Computed values

Ta2Cu2In (space group I4/mmm)
functional: PET-OMAD-S (machine-learned potential)
conventional cell volume: 163.0 Å³
number of formula units Z: 2